Within r²SCAN+rVV10, Ba3Si4As6 (P21/m) is found to have a conventional cell volume (26 atoms) of 678.6 Å³ and a volume per atom of 26.10 Å³.

AgRhS₂ (R3̄m) was studied in r2SCAN meta-GGA, where its volume of the unit cell (hexagonal axes, Z = 3) equals 232.0 Å³.